r²SCAN predicts that Rb2K6Hg3O in C2/m has an energy of formation of -0.4 eV/atom.

HSE06 gives a germanium–fluorine defect pair (Ge_{Si}–F_{i}) in Si (remark: shallow levels aren't counted) a highest stable charge of 1 e and a lowest stable charge of -1 e.

r²SCAN predicts that Y2Ni4IrGa3 in P-4m2 has a field gradient Vzz (Y) of -1.91 ×10²¹ V/m² and a field gradient's asymmetry (Y) of 0.31.

HISS+SOC gives ZrGe in F-43m (remark: doubtful: it includes the strain energy of another functional's geometry) an energy relative to the Fm-3m structure of 1067 meV/atom.

r²SCAN predicts that Fe5Sn7 in I4mm has an energy of formation of 0.2 eV/atom.

HSE06 predicts that Cs3RhF6 in C2/m has a volume of 22 Å³/atom.

HSE06 predicts that the hydrogen interstitial (H_{i}) in MgGeN2 in Cm has a transition level above valence band (+1/-1) of 2.48 eV and a transition level below conduction band (+1/-1) of 0.28 eV.

HISS predicts that URu2Si2 in C2/m has a density of states within about 0.4 eV of the Fermi level of 0.318 states/eV per atom and a largest spin moment on one atom of 1.953 μB. Experiment gives URu2Si2 (CeCu2Si2 type, I4/mmm) an ordered moment of 0.03 μB (for U).

r2SCAN+U predicts that CuCd2(AsO4)2 in P-1 has a mean Bader basin volume (Cu) of 11.7 Å³, a mean Bader basin volume (Cd) of 15.8 Å³, a mean Bader basin volume (As) of 7.5 Å³ and a mean Bader basin volume (O) of 14.9 Å³.

r²SCAN predicts that GePN3 in P2_1 has a vibrational free energy (50 K) of 104 meV/atom, a vibrational free energy (100 K) of 104 meV/atom, a vibrational free energy (200 K) of 99 meV/atom, a vibrational free energy (298 K) of 89 meV/atom, a vibrational free energy (600 K) of 29 meV/atom and a vibrational free energy (1000 K) of -99 meV/atom.

r²SCAN predicts that SnSi23 in Pm-3n has a bulk modulus of 83 GPa.

r²SCAN gives mu-Mo6Fe7 a density of 9.29 g/cm³, an energy above competing phases of 129 meV/atom, a cohesive energy of 4.98 eV/atom and a states at Fermi level of 0.95 per eV per atom.

r2SCAN with HSE06 band edges gives the fluorine self-interstitial (F_{i}) in Ba3NF3 in P2_1/m (at the chemical potentials of the host's decomposition phases) (remark: further charges may be stable) a formation energy with Fermi level at valence band top (charge 0) of 1.47 eV and a formation energy with Fermi level at valence band top (charge -1) of 2.16 eV.

r2SCAN+rVV10 predicts that In2S3 (001) deposited on Ba3GeO (010) has a work of separation of 1.05 J/m² and a shortest distance across of 2.10 Å.

r²SCAN gives VRhGa2 in Fm-3m a states at the Fermi level per eV per atom of its element (V 3d) of 0.73, a states at the Fermi level per eV per atom of its element (Rh 4d) of 0.28, a states at the Fermi level per eV per atom of its element (Ga 4s) of 0.058 and a states at the Fermi level per eV per atom of its element (Ga 4p) of 0.12.

r²SCAN gives C-type Tm2O3 a mean electron mass of 0.48 m_e.

r²SCAN gives RbBi2F8 in C2/m an electrons per atom (filled shells, F 2p) of 5.6 and a band centre from the Fermi level (filled shells, F 2p) of -2.88 eV.

r²SCAN gives hafnium-site zirconium (Zr_{Hf}) (4-fold site) in Hf6PdAs2 in P31m (1/18 substitution) a density of states within about 0.4 eV of the Fermi level of 0.563 states/eV per atom.

r2SCAN+rVV10 predicts that BaZnOPo in P6_3mc has a hole mass (harmonic mean over directions) of 0.247 m_e.

r2SCAN+U predicts that PbCuOsO5 in C2/c has a sizes of spin moments (with spin-orbit coupling, Cu) of 0.19 μB and a sizes of spin moments (with spin-orbit coupling, Os) of 0.24 μB.

r2SCAN+rVV10 predicts that C11H11N3O in P2_1 has a mean Bader basin volume (C) of 9.8 Å³, a mean Bader basin volume (H) of 5.4 Å³, a mean Bader basin volume (O) of 17.9 Å³ and a mean Bader basin volume (N) of 14.6 Å³.

PBEsol predicts that ordered CuGa0.5Al0.5S1.5Se0.5 in P1 has a lowest optical phonon at the zone centre (negative if imaginary) of 73.52 cm⁻¹.

r²SCAN gives CuZn5 in Amm2 (remark: metallic, and in good metals electrons carry most of the heat) a bulk over shear modulus of 1.89, a longitudinal sound speed of 4.77 km/s, a transverse sound speed of 2.66 km/s, a mean sound speed of 2.96 km/s, a Debye temperature of 370 K and a minimum lattice thermal conductivity of 0.99 W/(m K).

r2SCAN with HSE06 band edges gives ZnTe (110) contacted by YTe (remark: this method failed its lab check) an electron barrier of 0.87 eV and a hole barrier of 1.09 eV.